Br6LiNpRb (P-31c, no. 163) by r2SCAN+U → E_f -1.76 eV/atom
Hf3Zn5 (Pmmm) by DFT-r2SCAN → E_f -0.18 eV/atom
C6H8Br2N2Ni (P2/c, no. 13) by DFT (LDA) (remark: doubtful: it includes the strain energy of another functional's geometry) → E_f -0.34 eV/atom
Co3AlO6 (C2/m) by r2SCAN+U → E_f -1.66 eV/atom
AlTe8Ti4 (F-43m, no. 216) by r2SCAN+rVV10 → E_f -0.79 eV/atom
Cd0.861Pb0.139Se (P63mc), random alloy by r2SCAN+rVV10 → E_f -0.67 eV/atom
YNiAlGa (Cmc21) by MS-B86bl → E_f -0.69 eV/atom
InO3Ta (C2/m, no. 12) by DFT-r2SCAN → E_f -2.42 eV/atom